According to rMS-RPBEl, PdNb [Pmma] has a unit cell volume of 64.17 Å³ and a number of atoms in the cell of 4.
At the r2SCAN+rVV10 level, Li₂SiN₂ [I4̄2d] shows a unit cell volume (20 atoms) of 182.8 Å³ and a volume per atom of 9.140 Å³.
At the r²SCAN level, Ag₂KGeF₈ [P1̄] shows a unit cell volume (Z = 1) of 175.2 Å³.
At the r²SCAN level, AlCu₂Mg₃La₂ [Cm] shows a unit cell volume of 358.4 Å³, a number of formula units Z of 2 and a volume per atom of 22.40 Å³.
At the r2SCAN-L level, InNiPtMg [F4̄3m] shows a unit cell volume of 253.9 Å³ and a number of atoms in the cell of 16.
At the HSE06 level, NiCrF₆ [R3̄] shows a unit cell volume (hexagonal axes) of 294.3 Å³, a number of formula units Z of 3 and a volume per atom of 12.26 Å³.
According to r²SCAN, Na₂SnGe₂O₈H₂ [P1̄] has a unit cell volume of 352.2 Å³ and a number of atoms in the cell of 30.
At the MEAM (force field) level, iron palladium [Pm3̄m] (remark: not the ground state) shows a unit cell volume (2 atoms) of 26.27 Å³ and a volume per atom of 13.13 Å³.
At the r²SCAN level, Ho2Al3Si2 [C2/m] shows a unit cell volume of 261.4 Å³ and a number of atoms in the cell of 14.
At the r²SCAN level, AgPdRhO4 [Imma] shows a unit cell volume of 344.7 Å³ and a number of formula units Z of 4.
According to PBEsol, Ag₂Au [P3̄m1] has a unit cell volume (3 atoms) of 50.23 Å³ and a volume per atom of 16.74 Å³.
At the PET-OMAD-S+D3(BJ) (machine-learned potential) level, LiF [Fm-3m] shows a unit cell volume (8 atoms) of 61.79 Å³.
At the r2SCAN+D3(BJ) level, potassium niobate [R3̄] shows a unit cell volume (hexagonal axes) of 449.4 Å³ and a number of atoms in the cell of 30.
At the r2SCAN+rVV10 level, Rb2ReF6 [Fm-3m] shows a unit cell volume of 616.3 Å³ and a number of atoms in the cell of 36.
At the r²SCAN level, TiMn5Rh6 [Cmmm] shows a unit cell volume of 337.2 Å³ and a number of formula units Z of 2.
According to LDA, cobalt(II) iodide [P3̄m1] has a unit cell volume (3 atoms) of 73.85 Å³ and a volume per atom of 24.62 Å³.
According to r²SCAN, PdCrV [P4/nmm] has a unit cell volume of 83.46 Å³ and a number of formula units Z of 2.
At the vdW-DF-cx level, ZnHg₄ [I4/mmm] shows a unit cell volume of 219.9 Å³ and a number of formula units Z of 2.
According to r²SCAN, Ag₃PtMg₂ [P2/m] has a unit cell volume of 102.5 Å³ and a number of formula units Z of 1.
At the optB86b-vdW level, SnSr₂Se₅ [P2₁2₁2] shows a unit cell volume (64 atoms) of 1721 Å³ and a volume per atom of 26.89 Å³.
According to r²SCAN, Cd₃SeTe₂ [Pmm2] has a unit cell volume (12 atoms) of 396.1 Å³ and a volume per atom of 33.01 Å³.
According to r2SCAN+rVV10, Ga₂CaCl₈ [C2/m] has a unit cell volume of 609.4 Å³ and a number of formula units Z of 2.
According to r²SCAN, In₄C [I4/mmm] has a unit cell volume (40 atoms) of 1034 Å³.
According to GFN1-xTB (tight binding), In3PAs2 [P3m1] has a unit cell volume (Z = 1) of 165.2 Å³.